DFT results

MoInN2 [Pmm2]; PBEsol+DMFT; largest lasting moment of a d shell in the paramagnet 0.136 μB; largest instantaneous moment of a d shell 1.682 μB; mass enhancement of the quasiparticles 1.093
Cr6HfP4 [P-6m2], Sb_P center (6-fold site), 1 of 12 replaced; PBEsol+DMFT; largest lasting moment of a d shell in the paramagnet 1.790 μB; largest instantaneous moment of a d shell 2.627 μB
FeLa2NaO6 [R-3], Mn_Fe center, 1 of 4 replaced; PBEsol+DMFT; largest lasting moment of a d shell in the paramagnet 2.853 μB; largest instantaneous moment of a d shell 3.121 μB
Ni3Pt4WMo [Cm]; PBEsol+DMFT; largest lasting moment of a d shell in the paramagnet 0.149 μB; largest instantaneous moment of a d shell 1.801 μB; mass enhancement of the quasiparticles 1.230
Cu3Ag2Co2 [I4mm]; PBEsol+DMFT; largest lasting moment of a d shell in the paramagnet 1.762 μB; largest instantaneous moment of a d shell 1.910 μB
GaNi2BiO6 [R3]; PBEsol+DMFT; largest lasting moment of a d shell in the paramagnet 1.750 μB; largest instantaneous moment of a d shell 1.838 μB
CoPt7 [Fm-3m], +1% biaxial strain in the (001) plane; PBEsol+DMFT; largest lasting moment of a d shell in the paramagnet 1.892 μB; largest instantaneous moment of a d shell 2.010 μB
CoTiGe [P-62m], ε_[11-20] = -2.4%, uniaxial; PBEsol+DMFT; largest lasting moment of a d shell in the paramagnet 0.258 μB; largest instantaneous moment of a d shell 1.615 μB; mass enhancement of the quasiparticles 1.384